compound	space group	theory	result
orthorhombic Sr2Zn	Pnma, #62	DFT-r2SCAN	unit cell volume (Z = 4) 448.6 Å³; volume per atom 37.38 Å³
monoclinic gallium(II) sulfide (GaS)	C2/m, #12	PET-OMAD-S+D3(BJ) (machine-learned potential)	unit cell volume (24 atoms) 481.1 Å³
Pb2V3O8	C2/m	DFT-r2SCAN	unit cell volume 348.7 Å³; number of formula units Z 2
cubic Cs2CdZnF6	Fm-3m, #225	PET-MAD-S 1.6 (machine-learned potential)	unit cell volume (40 atoms) 652.0 Å³
monoclinic NaTl3Te2	C2/m, #12	r2SCAN+rVV10	unit cell volume 868.1 Å³; number of atoms in the cell 24; volume per atom 36.17 Å³
monoclinic WMoP3Sb	Cm, #8	DFT-r2SCAN	unit cell volume 197.1 Å³; number of formula units Z 2; volume per atom 16.43 Å³
tetragonal Rb2TiBr4F2	I4/mmm, #139	r2SCAN+rVV10	unit cell volume (Z = 2) 507.8 Å³; volume per atom 28.21 Å³
alpha-caesium bifluoride	-	CHGNet 0.3.0 (machine-learned potential)	unit cell volume 309.4 Å³; number of formula units Z 4
orthorhombic MnRhNiIn	Pmmm, #47	DFT-PBEsol	unit cell volume 56.90 Å³; number of formula units Z 1
tetragonal MgCdHg2S4	P4mm, #99	BEEF-vdW	unit cell volume 170.3 Å³; number of atoms in the cell 8
Zr2Re12P7	P-6	DFT-PBEsol	unit cell volume (21 atoms) 301.3 Å³
Li2CdGe	Fm-3m	DFT-PBEsol	unit cell volume 255.1 Å³; number of formula units Z 4
rhombohedral LaY3ON3	R3m, #160	r2SCAN+rVV10	unit cell volume (hexagonal axes) 366.0 Å³; number of formula units Z 3
triclinic CsGaSBr2	P-1, #2	DFT-HSE06	unit cell volume 398.7 Å³; number of formula units Z 2
tetragonal SrAgAl6	P4/mmm, #123	DFT-r2SCAN	unit cell volume (Z = 1) 165.4 Å³
rhombohedral Mg2SiGeO6	R3, #146	rigid-ion Morse (force field)	unit cell volume (hexagonal axes) 283.6 Å³; number of formula units Z 3